DFT results

K2PdS3 in C2/m by DFT-HSE06 → density ρ 3.314 g cm⁻³, mean nearest-neighbour (NN) spacing 2.623 Å, lattice parameter a 6.756 Å, b-axis length 11.77 Å, c-axis length 7.492 Å, lattice angle β of the conventional cell 109.1 degrees
Ti3Ge in I-4 by DFT-r2SCAN → density ρ 5.36 g cm⁻³, decomposition energy (negative if stable) 15 meV/atom, cohesive energy 4.96 eV/atom, total DOS at the Fermi energy 0.82 per eV per atom
CeMg2Si2 in P4/mmm by DFT-r2SCAN → density ρ 3.89 g cm⁻³
AgAlTe2 in I-42d by r²SCAN+rVV10 → density ρ 5.35 g cm⁻³, decomposition energy (negative if stable) -35 meV/atom, cohesive energy 3.36 eV/atom
CuNi3O6 in R3 by DFT-r2SCAN → density ρ 6.18 g cm⁻³, decomposition energy (negative if stable) 15 meV/atom, cohesive energy 4.45 eV/atom, total DOS at the Fermi energy 0.22 per eV per atom
amorphous As21S79 by r²SCAN+rVV10 (remark: a learned potential made the glass) → density ρ 2.52 g cm⁻³
amorphous 34.5B2O3·33.6Al2O3·31.9SiO2 by r²SCAN+rVV10 (remark: a learned potential made the glass) → density ρ 2.47 g cm⁻³
SrZnO in Cmcm by DFT-r2SCAN → density ρ 5.41 g cm⁻³, decomposition energy (negative if stable) 341 meV/atom, cohesive energy 3.69 eV/atom, total DOS at the Fermi energy 0.04 per eV per atom
Ti2Ta5V2Ge3C6 in P-6m2 by DFT-r2SCAN → density ρ 10.32 g cm⁻³, decomposition energy (negative if stable) 26 meV/atom, cohesive energy 7.10 eV/atom, total DOS at the Fermi energy 0.42 per eV per atom
amorphous Cu57Zr43 by DFT-r2SCAN (remark: a learned potential made the glass) → density ρ 7.580 g cm⁻³, average coordination number Z 12.077, average bond distance 2.851 Å, formation energy per atom -0.062 eV/atom
pyrite-type SiO2 in Pa-3 by DFT-r2SCAN → density ρ 4.55 g cm⁻³, cohesive energy 5.93 eV/atom [experimental value: SiO2 (amorphous, fused quartz fiber): density = 2.2 g/cm³; SiO2 (phase not stated): cohesive energy = 6.43 eV per atom (heats of formation)]
ordered ScSe0.8S0.2 in R-3m by DFT-r2SCAN → density ρ 4.80 g cm⁻³, decomposition energy (negative if stable) 45 meV/atom, cohesive energy 5.18 eV/atom, total DOS at the Fermi energy 0.63 per eV per atom
amorphous As29Te56Se15 by r²SCAN+rVV10 (remark: a learned potential made the glass) → density ρ 5.275 g cm⁻³, modulus of elasticity in tension 18.667 GPa, average coordination number Z 2.343, average bond distance 2.641 Å, formation energy per atom 0.089 eV/atom
YHfNi in Cmcm by r²SCAN+rVV10 → density ρ 8.32 g cm⁻³, decomposition energy (negative if stable) 113 meV/atom, cohesive energy 5.53 eV/atom, total DOS at the Fermi energy 0.66 per eV per atom
Ra6Pt2TlBi in P-6 by r²SCAN+rVV10 → density ρ 8.80 g cm⁻³, decomposition energy (negative if stable) 5 meV/atom, cohesive energy 3.40 eV/atom, total DOS at the Fermi energy 0.15 per eV per atom
amorphous Nb54Ti46 oxide by r²SCAN+rVV10 (remark: a learned potential made the glass) → density ρ 4.220 g cm⁻³, modulus of elasticity in tension 92.810 GPa, average coordination number of the cations 5.635, average bond distance 1.952 Å, formation energy per atom -3.034 eV/atom